First-principles data

Formula & Symmetry & Method & Result \\
\hline
AlIn$_{15}$O$_{24}$ & Aea2, no. 41 & r²SCAN & conventional cell volume 2075 Å³; number of formula units Z 4 \\
NbAl$_2$LiO$_6$ & R3, no. 146 & GGA-PBEsol & conventional cell volume (hexagonal axes) 283.9 Å³; number of formula units Z 3 \\
MnMg$_4$STe$_4$ & I-4, no. 82 & GGA-PBEsol & conventional cell volume (20 atoms) 603.6 Å³; volume per atom 30.18 Å³ \\
Ba$_9$Te$_2$SeC$_9$ & P-62m, no. 189 & GGA-PBEsol & conventional cell volume (21 atoms) 567.3 Å³ \\
In2AlGaTe4 & P1 & GGA-PBEsol & conventional cell volume 237.9 Å³; number of formula units Z 1 \\
InZnRh$_2$V$_2$ & P4mm, no. 99 & PET-MAD-S 1.6 (machine-learned potential) & conventional cell volume 89.73 Å³; number of atoms in the cell 6; volume per atom 14.95 Å³ \\
RbGeH$_3$ & R3m, no. 160 & r²SCAN & conventional cell volume (hexagonal axes) 274.2 Å³; number of formula units Z 3 \\
Mg$_2$Pb$_2$SSe$_3$ & P4mm, no. 99 & PET-OMAD-S (machine-learned potential) & conventional cell volume 192.5 Å³; number of formula units Z 1 \\
Sb2S3 & P21 & r2SCAN+rVV10 & conventional cell volume (10 atoms) 275.2 Å³ \\
GaAg$_2$BSi$_2$ & P-6m2, no. 187 & GGA-PBEsol & conventional cell volume 96.29 Å³; number of formula units Z 1; volume per atom 16.05 Å³ \\
scheelite-type BaWO4 & I41/a & r²SCAN & conventional cell volume (Z = 4) 404.6 Å³ \\
InAgS$_2$ & Aem2, no. 39 & PET-OMAD-S (machine-learned potential) & conventional cell volume 769.2 Å³; number of formula units Z 8; volume per atom 24.04 Å³ \\